First-principles data

| Formula | Space group | Method | Result |
|---|---|---|---|
| half-Heusler ZrCoSb | - | optB88-vdW | unit cell volume 226.2 Å³; number of atoms in the cell 12; volume per atom 18.85 Å³ |
| KNaTaNbO6 | F-43m | MACE-MPA-0 (machine-learned potential) | cell volume V 519.6 Å³; number of atoms in the cell 40; volume per atom 12.99 Å³ |
| orthorhombic LaTiN2 | No. 59 | r2SCAN | unit-cell volume (8 atoms) 111.9 Å³; volume per atom 13.99 Å³ |
| monoclinic KSb2 | No. 12 | HSEsol | conventional cell volume (Z = 4) 413.4 Å³; volume per atom 34.45 Å³ |
| Sc3Cu4Si4 | Immm | r2SCAN | conventional cell volume 340.1 Å³; number of atoms in the cell 22 |
| hexagonal Li3Bi | No. 194 | SevenNet-l3i5 (machine-learned potential) | volume of the unit cell 170.3 Å³; number of atoms in the cell 8 |
| rhombohedral TaTe2 | No. 160 | r2SCAN+rVV10 | cell volume (hexagonal axes, Z = 3) 248.1 Å³; volume per atom 27.57 Å³ |
| Nb3Cr3C | Fd-3m | r2SCAN | unit cell volume (112 atoms) 1520 Å³ |
| hexagonal MoNbS4 | No. 187 | PBE+D3(BJ) | unit-cell volume 107.6 Å³; number of atoms in the cell 6 |
| orthorhombic NbRhPt3 | No. 63 | r2SCAN | volume of the unit cell 305.4 Å³; number of atoms in the cell 20; volume per atom 15.27 Å³ |
| triclinic Mg4Cd2TeSe5 | No. 1 | r2SCAN | cell volume V (12 atoms) 338.4 Å³ |
| NbFeSb | F-43m | r2SCAN0 | unit cell volume 217.8 Å³; number of formula units Z 4 |
| SnGe2Si3C6 | P-62m | GFN1-xTB (tight binding) | unit-cell volume 213.3 Å³; number of atoms in the cell 12; volume per atom 17.77 Å³ |
| orthorhombic Sc2NiSb | No. 38 | PBEsol | cell volume V (8 atoms) 155.9 Å³; volume per atom 19.49 Å³ |
| ilmenite-type MgGeO3 | - | MACE-MPA-0 (machine-learned potential) | unit cell volume (hexagonal axes, 30 atoms) 302.5 Å³ |
| trigonal Pt2Al3 | No. 164 | PBEsol | volume of the unit cell 79.36 Å³; number of formula units Z 1 |
| rhombohedral PbAl2ZrO6 | No. 155 | MACE-MPA-0 (machine-learned potential) | cell volume (hexagonal axes, Z = 3) 326.3 Å³; volume per atom 10.88 Å³ |
| monoclinic Ti2O3(NO3)2 | No. 12 | r2SCAN+U+rVV10 | cell volume 294.6 Å³; number of formula units Z 2; volume per atom 11.33 Å³ |
| HfPdAgSn | F-43m | PBEsol | volume of the unit cell (16 atoms) 289.0 Å³; volume per atom 18.06 Å³ |
| SrAu2SnS4 | I222 | AM05 | conventional cell volume 401.6 Å³; number of atoms in the cell 16 |
| trigonal Mo2Rh3 | No. 164 | CHGNet 0.3.0 (machine-learned potential) | unit cell volume (10 atoms) 149.7 Å³ |
| orthorhombic VOBr | No. 59 | PBE+D3(BJ) | cell volume V 106.2 Å³; number of atoms in the cell 6; volume per atom 17.70 Å³ |
| W2Ta3C5 | R-3m | PBEsol | unit-cell volume (hexagonal axes, Z = 3) 320.5 Å³ |
| tetragonal AuMnSb | No. 119 | PBE | unit cell volume 133.3 Å³; number of atoms in the cell 6 |
| trigonal W3ReS4Se4 | No. 156 | rev-vdW-DF2 | unit cell volume 231.2 Å³; number of formula units Z 1 |
| InGaSSe | P3m1 | PET-OMat-S+D3(BJ) (machine-learned potential) | volume of the conventional unit cell 201.5 Å³; number of atoms in the cell 8 |
| Al2PAs | F-43m | SevenNet-l3i5 (machine-learned potential) | conventional cell volume 1409 Å³; number of formula units Z 16 |
| LaCu2O4 | I41/a | MACE-MPA-0 (machine-learned potential) | volume of the unit cell (Z = 4) 344.3 Å³ |
| zinc-blende SiGe | No. 216 | LDA | unit cell volume (8 atoms) 164.7 Å³ |
| MgLu2GeO6 | R3 | AM05 | unit cell volume (hexagonal axes) 337.1 Å³; number of formula units Z 3 |
| orthorhombic Rb2AuBi | No. 63 | r2SCAN+rVV10 | cell volume (Z = 4) 610.6 Å³ |
| orthorhombic CsFeBr4 | No. 62 | r2SCAN+U+rVV10 | unit-cell volume 879.6 Å³; number of formula units Z 4 |